| Crystal | Symmetry | Functional | Result |
|---|---|---|---|
| VGeAs | I4mm | PBEsol+DMFT | Sommerfeld coefficient γ 5.685 mJ/(mol K²) |
| ZnCuPtMg3Y3 | P-6, no. 174 | DFT-r2SCAN | E_above_hull 0.0 meV/atom; atomisation energy per atom 3.69 eV atom⁻¹; DOS at E_F 0.78 per eV per atom; bare Sommerfeld coefficient 16.47 mJ/(mol K²); calculated density 5.62 g/cm3; SOC-corrected formation energy -0.519 eV atom⁻¹ |